First-principles data

Task: estimate the r²SCAN result for Li2 O4 W1 (R-3, No. 148).
Answer: unit-cell volume (hexagonal axes) 1701 Å³ and number of atoms in the cell 126

Task: estimate the r²SCAN result for Ir1 Rh1 Sn2 (P-3m1, No. 164).
Answer: volume of the unit cell 76.96 Å³ and number of atoms in the cell 4

Q: What does r²SCAN give for ZrTaO3F3 (Pnma)?
A: The cell volume V (32 atoms) is 515.2 Å³.

Task: estimate the r²SCAN result for Ba2Pt5Si4 (C2/m).
Answer: cell volume V 464.2 Å³, number of atoms in the cell 22 and volume per atom 21.10 Å³

Task: estimate the r2SCAN+rVV10 result for Cs1 Pu1 Se2 (R-3m, No. 166).
Answer: unit cell volume (hexagonal axes, 12 atoms) 404.9 Å³

Task: estimate the rev-vdW-DF2 result for CdI2-type SiS2.
Answer: cell volume 54.72 Å³ and number of formula units Z 1

Q: What does PET-OMat-S (machine-learned potential) give for Ag1 Co4 Sn5 (P4/mmm, No. 123)?
A: The volume of the unit cell is 172.5 Å³ and the number of formula units Z is 1.

Task: estimate the SevenNet-l3i5+D3(BJ) (machine-learned potential) result for antifluorite Rb2S (Fm-3m, No. 225).
Answer: volume of the unit cell (12 atoms) 462.9 Å³

Q: What does r2SCAN+U give for Co1 F1 I3 K2 (Cm, No. 8)?
A: The unit-cell volume is 573.9 Å³, the number of atoms in the cell is 14 and the volume per atom is 40.99 Å³.

Task: estimate the PBE result for Co2 Fe1 Ga1 (Fm-3m, No. 225).
Answer: unit cell volume (Z = 4) 187.0 Å³

Q: What does r²SCAN give for Ir4 K1 Mg1 P2 Zn1 (P4/mmm, No. 123)?
A: The volume of the conventional unit cell (Z = 1) is 158.5 Å³ and the volume per atom is 17.61 Å³.

Q: What does r²SCAN give for Ba1 H7 La2 (I4/mmm, No. 139)?
A: The unit cell volume (20 atoms) is 298.0 Å³.